Computed values

Zr6Ti4MgAg (I4/mmm) by HISS → calculated energy gap 0.00 eV
PaCsTeO$_6$ (Imma) by r2SCAN shifted to the HSE06 gap → n$_a$(589 nm) 1.87, b-axis refractive index at 589 nm 1.90, index of refraction for c-polarized light (589 nm) 1.88
Co$_5$NbSc$_2$Si$_2$ (P4/mbm) by r2SCAN → ρλ product along the least favorable axis 47.7 ×10⁻¹⁶ Ω m², transport spin polarisation 64 %
Pd$_6$Mg$_5$Sc (P2/m) by r2SCAN → elastic constant C$_{11}$ 164 GPa, elastic constant C$_{12}$ 95.3 GPa, elastic constant C$_{13}$ 56.2 GPa, elastic constant C$_{22}$ 122 GPa, elastic constant C$_{23}$ 94.7 GPa, elastic constant C$_{33}$ 163 GPa